Calculated properties

HfZrCrMo3 (space group R3m); DFT-HSE06; softest optical mode frequency at q = 0 (negative if unstable) 142.3 cm⁻¹
C12H25Cl3CuN4 (space group R3); r2SCAN+rVV10 shifted to the HSE06 gap; direct optical absorption onset E_onset at 1 μm⁻¹ 3.31 eV; computed E_onset − Eg 0.30 eV; direct optical absorption onset E_onset at 10 μm⁻¹ 3.35 eV; α at 589 nm (direct transitions only) 0.00 per μm; η_max of an ideal 0.5 μm thick solar cell (direct transitions only) 1.3 %
FePt2 (space group I4/mmm); r2SCAN+rVV10; net magnetic moment μ 1.30 μB per atom
C6H8N2O2 (space group P21/c); r2SCAN+rVV10; B0 17 GPa